Calculated properties

Formula & Symmetry & Case & Functional & Remark & Result \\
\hline
Li2TlBiBr6 & R-3 & - & HSE & - & theoretical band gap 3.68 eV \\
Y$_{5}$Co$_{5}$Ga & Cmcm & - & r²SCAN & - & plasma frequency 1.74 eV; rms Fermi velocity 2.01 ×10⁵ m/s; resistivity times mean free path 38.0 ×10⁻¹⁶ Ω m²; lowest plasma frequency 0.90 eV; highest plasma frequency 2.60 eV; resistivity times mean free path along best axis 19.0 ×10⁻¹⁶ Ω m² \\
CaHf$_{4}$Nb$_{6}$Sn$_{4}$C$_{8}$ & P2/m & - & r²SCAN & - & magnetic moment 0.00 μB/atom \\
Zr$_{2}$FeZn & P4/mmm & - & r²SCAN & without LO-TO splitting & highest zone-center phonon 213 cm-1 \\
tetragonal TaO$_{2}$(110)/trigonal Pd$_{3}$P$_{2}$S$_{8}$(0001) & - & - & r²SCAN+rVV10 with HSE06 band edges & this method failed a lab check: a barrier's change between two metals on one substrate & electron barrier 0.769 eV; hole barrier 1.75 eV \\
TiPdAu$_{6}$ & C2/m & - & r²SCAN & - & shear modulus 34.9 GPa; Young's modulus 97.6 GPa; Poisson ratio 0.40; density 16.4 g/cm³; hydrostatic bulk modulus 159 GPa; universal anisotropy index 1.3 \\
Ga$_{7}$As$_{4}$Sb$_{3}$ & R3m & under 4 GPa pressure & GGA-PBEsol & - & theoretical band gap 0.00 eV \\
Bi$_{2}$Te$_{2}$S/In2Se3-down van der Waals heterostructure & - & - & r²SCAN+rVV10 with HSE06 band edges & - & electron barrier from the lower sheet into the upper -0.955 eV \\
AgGeBO$_{4}$ & I-4 & - & r²SCAN & - & bulk modulus 126 GPa \\
amorphous TiO$_{2}$-La$_{2}$O$_{3}$-Al$_{2}$O$_{3}$ (molar ratio 68.4:23.7:7.9) & - & - & r²SCAN+rVV10 & a learned potential made the glass & Cahill-Pohl minimum thermal conductivity at 300 K 0.96 W/(m K); Cahill-Pohl minimum thermal conductivity at high temperature 1.1 W/(m K); longitudinal speed of sound 5.35 km/s; transverse speed of sound 2.75 km/s \\
brookite TiO2 & Pbca & Si on Ti's site & r²SCAN with HSE06 band edges & - & unpaired electrons (charge +3) 1; unpaired electrons (charge +2) 0.00; unpaired electrons (charge 0) 0.00 \\
CaAgScS$_{3}$ & P2$_{1}$/m & Zr atom occupying a Sc lattice site, at the chemical potential limit most favorable to the defect & r²SCAN with HSE06 band edges & - & formation energy with Fermi level at valence band top (charge +1) -0.29 eV; formation energy with Fermi level at valence band top (charge 0) 1.25 eV \\
TaNb$_{8}$ & I4/mmm & - & r²SCAN & - & colour CIELAB (L*) 77; colour CIELAB (a*) 2; colour CIELAB (b*) -4; colour CIELAB (C*) 4 \\
MoH$_{3}$F$_{3}$ & R3m & under 12 GPa pressure & r²SCAN+D3(BJ) & - & hole mass (harmonic mean over directions) 1.568 m_e \\
Mg$_{3}$(BO$_{3}$)$_{2}$ (magnesium orthoborate) & Pnnm & Mg vacancy, at (0, 0, 0), Wyckoff 2a & r²SCAN with HSE06 band edges & - & transition level above valence band (-1/-2) 2.92 eV; transition level below conduction band (-1/-2) 4.35 eV \\
Cu2O & Pn-3m & Zn on Cu's site next to interstitial H & HSE & - & net spin moment (charge +2) 0 μB; net spin moment (charge +1) 1 μB; net spin moment (charge 0) 0 μB; net spin moment (charge -1) 1 μB \\